DFT results

WC gives Co4 Ga1 In1 Y4 (C2/m) (remark: another spin order may be lower) a net moment of 1.50 μB per formula unit.